Simulation summary

1. 2H-BaNiO3 [P63/mmc], Nb_Ni defect, 1 in every 6 substituted: PBE0 total spin moment per cell 1 μB, maximum local spin moment 0.688 μB